Simulation summary

Within r2SCAN+rVV10, monoclinic Li5B4C6 (#12) is found to have a volume of the conventional unit cell (30 atoms) of 220.2 Å³.
Within DFT (PBEsol), tetragonal Ag2AlGaS4 (#82) is found to have a cell volume V of 332.7 Å³ and a number of formula units Z of 2.
L12 CrNi3 was studied in r2SCAN meta-GGA, where its volume of the conventional unit cell (Z = 1) equals 43.90 Å³ and its volume per atom equals 10.97 Å³.
Within PBE+D3(BJ), hexagonal LiVNBr (#187) is found to have a volume of the unit cell (8 atoms) of 99.16 Å³.
Within r2SCAN+rVV10, MgSO4·H2O (C2/c) is found to have a cell volume of 348.5 Å³, a number of atoms in the cell of 36 and a volume per atom of 9.680 Å³.
Within HSE06+D3, orthorhombic Rb2LiAlAs2 (#72) is found to have a cell volume V of 592.3 Å³ and a number of formula units Z of 4.
orthorhombic Sc4CSe3 (#65) was studied in r2SCAN meta-GGA, where its unit cell volume (16 atoms) equals 295.3 Å³.
Within revPBE+D3(BJ), hexagonal zinc diselenide (#194) is found to have a cell volume of 117.3 Å³ and a number of atoms in the cell of 6.
Within r2SCAN+U, rhombohedral CaCoTc2O6 (#146) is found to have a volume of the conventional unit cell (hexagonal axes) of 350.7 Å³ and a number of formula units Z of 3.
Within r2SCAN meta-GGA, tetragonal La4Se4I (#87) is found to have a cell volume V of 586.3 Å³, a number of atoms in the cell of 18 and a volume per atom of 32.57 Å³.
Within r2SCAN+U, monoclinic Li3Cr2O5 (#12) is found to have a volume of the conventional unit cell (Z = 4) of 337.2 Å³.
rhombohedral manganese hexafluorotitanate (#148) was studied in r2SCAN+U, where its unit cell volume (hexagonal axes, 24 atoms) equals 336.2 Å³.
monoclinic CaGd2Te4 (#12) was studied in r2SCAN meta-GGA, where its unit-cell volume equals 503.4 Å³, its number of formula units Z equals 2 and its volume per atom equals 35.96 Å³.
Fe2MnCo5Al4 (I4/mmm) was studied in DFT (PBEsol), where its unit cell volume equals 272.8 Å³, its number of atoms in the cell equals 24 and its volume per atom equals 11.37 Å³.
Within r2SCAN meta-GGA, ZnWN2 (P63mc) is found to have a unit-cell volume (8 atoms) of 84.40 Å³.
Within DFT (PBEsol), rhombohedral Li2CaAg2As2 (#166) is found to have a conventional cell volume (hexagonal axes, 21 atoms) of 381.2 Å³.